Computed values

## D022-scandium trialuminide
r2SCAN+rVV10 results
total magnetic moment per formula unit: 0.00 μB